Calculations on HfZr2TiSe8 (space group P-42m) with PBE yield a cell volume V (12 atoms) of 283.3 Å³.
Calculations on KLiMgSe2 (space group I-4m2) with PBEsol yield a cell volume V of 245.3 Å³, a number of formula units Z of 2 and a volume per atom of 24.53 Å³.
With r2SCAN, we obtain for Mg2Hf5B8 (space group P-3m1) a cell volume V (15 atoms) of 185.5 Å³.
With PET-OMat-S (machine-learned potential), we obtain for rhombohedral RbGdTe2 (rubidium gadolinium telluride) (space group No. 166) a cell volume V (hexagonal axes, Z = 3) of 468.1 Å³.
Calculations on rhombohedral CaSrSeTe (space group No. 160) with HSE06 yield a cell volume V (hexagonal axes, 12 atoms) of 379.1 Å³.
With r2SCAN, we obtain for Na2Li3AuS3 (space group C2/m) a cell volume V of 680.8 Å³, a number of formula units Z of 4 and a volume per atom of 18.91 Å³.
With r2SCAN, we obtain for Cs2ZrCl6 (space group Fm-3m) a cell volume V (Z = 4) of 1152 Å³.
Calculations on triclinic Zr3Ti3N (zirconium titanium nitride) (space group No. 1) with BEEF-vdW yield a cell volume V of 126.7 Å³ and a number of formula units Z of 1.
With r2SCAN, we obtain for orthorhombic LaYbNiN (lanthanum ytterbium nickel nitride) (space group No. 63) a cell volume V of 301.8 Å³ and a number of atoms in the cell of 16.
Calculations on orthorhombic CrIn2Se2S2 (space group No. 74) with PET-OMat-S (machine-learned potential) yield a cell volume V (28 atoms) of 677.8 Å³.
With PET-OMAD-S (machine-learned potential), we obtain for rock-salt PbTe (space group Fm-3m) a cell volume V (Z = 4) of 267.1 Å³.
With r²SCAN+rVV10, we obtain for cubic Fr2NaAmI6 (francium sodium americium iodide) (space group No. 225) a cell volume V of 1835 Å³, a number of atoms in the cell of 40 and a volume per atom of 45.88 Å³.